Computed values

InMg2AgS4 in I-42m, In vacancy (VIn) | r2SCAN with HSE06 band edges (remark: further charges may be stable) | (3+/+) transition level above the valence band: 0.17 eV | (3+/+) transition level below the conduction band: 2.64 eV | (+/0) donor level above the valence band: 1.31 eV | donor ionization energy (+/0): 1.51 eV | acceptor ionization energy (0/-): 1.55 eV | (0/-) acceptor level below the conduction band: 1.27 eV
PuNa3Br7 in Cm | r2SCAN+U | formation enthalpy: -1.65 eV atom⁻¹
Al2PtNiLa in P4/nmm | r2SCAN meta-GGA | bare conduction-electron plasma energy E_p: 4.19 eV | smallest principal value of unscreened ħω_p: 2.67 eV | lowest plasmon energy: 13.89 eV | plasmonic figure of merit −ε′/ε″ at 633 nm: 0.46 | solar absorptance of an opaque sample: 38 % | T_vis of a 10 nm film: 34 %
YPd2Zn10 in Fmmm | r2SCAN meta-GGA | real dielectric function ε_1(633 nm): -12 | imaginary part of the dielectric function at 633 nm: 12
attakolite (CaMnAl4SiO20P3H5) | r2SCAN+U | V_zz(Ca): -3.05 ×10²¹ V/m² | EFG asymmetry parameter η at the Ca site: 0.16 | abs(C_Q) for Ca: 3.01 MHz | highest pure quadrupole resonance frequency of calcium: 0.643 MHz | V_zz(Mn): -5.80 ×10²¹ V/m² | EFG asymmetry parameter η at the Mn site: 0.24
Ag3GeF7 in Cm | r2SCAN meta-GGA | elastic modulus c11: 46.1 GPa | elastic modulus c12: 38.6 GPa | elastic modulus c13: 42.1 GPa | elastic modulus c22: 67.9 GPa | elastic modulus c23: 52.7 GPa | elastic modulus c33: 69.3 GPa
Ga2PdLa in R-3m | r2SCAN meta-GGA | electronic DOS at the Fermi energy: 0.46 per eV per atom
brownmillerite-type In2Sr2O5, +1.2% biaxial strain in the (100) plane | DD-PBE0 | calculated min. direct gap: 3.107 eV
Al3GaN4 in R3m | DFT (PBEsol) | G_Hill: 115.4 GPa | Young's modulus (Voigt–Reuss–Hill average): 290.1 GPa | C11: 392.9 GPa | C12: 120.2 GPa | C13: 83.65 GPa
TeO3 in C2/c, (110) surface | r2SCAN meta-GGA | surface energy per unit area: 0.35 J/m^2
Bi2Pd7Te2 in C2/m | r2SCAN meta-GGA | calculated band gap including spin-orbit coupling: 0.00 eV
IrAg6F12 in R-3 | r2SCAN meta-GGA | theoretical density: 6.26 g/cm³
IrCo3Ni in Imm2, +1% biaxial strain in the (010) plane | rVV10 | electronic density of states near the Fermi level (within about 0.4 eV): 1.393 states/eV per atom | maximum atom-resolved spin moment: 1.715 Bohr magnetons | elastic strain energy: 2.180 meV per atom | half-trace of the in-plane stress tensor (compression negative): 2.812 GPa
Fe2LiP3O10 in P21/m | r2SCAN+U | V_zz(Li): 0.29 ×10²¹ V/m² | EFG asymmetry parameter η at the Li site: 0.35 | abs(C_Q) for Li: 0.277 MHz | highest pure quadrupole resonance frequency of lithium: 0.142 MHz | V_zz(Fe): 19.0 ×10²¹ V/m² | EFG asymmetry parameter η at the Fe site: 0.07
NaMg2F5 in Cmcm | r2SCAN meta-GGA | G-modulus: 35 GPa | Young's modulus: 90 GPa
Y2Te2S in Ibam | HSE06 hybrid DFT | calculated VBM–CBM gap: 0.55 eV
MgCN2 in R-3m, interstitial H | r2SCAN with HSE06 band edges | (+/-) transition level above the valence band: 2.53 eV | (+/-) transition level below the conduction band: 2.55 eV
NiMnSc2 in P4/mmm | BEEF-vdW | formation enthalpy: -0.25 eV atom⁻¹
Ni3Fe2Mn5 in Cmmm, (110)-oriented surface, 6.9 Å film | SevenNet-0 (machine-learned potential) | surface energy per unit area: 1.74 J/m^2
Cu2Y2Te in P-6m2 | HSEsol | minimum optical phonon frequency ω_min at the Γ point (imaginary modes negative): 62.72 1/cm
IrMoHf2 in Fm-3m | r2SCAN meta-GGA | position of the reflectivity dip: 510 nm | reflectance at the dip: 47 %
Zn2CuAsO6 in C2/c | r2SCAN meta-GGA | energy above the convex hull: 49 meV per atom | cohesive energy per atom: 3.95 eV atom⁻¹ | theoretical density: 5.81 g/cm³
SrInGe in P63/mmc | r2SCAN meta-GGA | interband ε_2 at 3 eV: 16 | interband ε_2 at 5 eV: 5.6
amorphous Hf33.33O66.67, Ru replacing Hf (RuHf) | HSE06 hybrid DFT (remark: this method missed its lab check; a learned potential made the glass) | σ[ε_vert(+1→0) − E_VBM] over sites: 0.24 eV | σ[ε_vert(0→+1) − E_VBM] over sites: 0.19 eV | σ[ε_vert(0→-1) − E_VBM] over sites: 0.17 eV | σ[ε_vert(-1→0) − E_VBM] over sites: 0.25 eV | σ[ε_vert(-1→-2) − E_VBM] over sites: 0.18 eV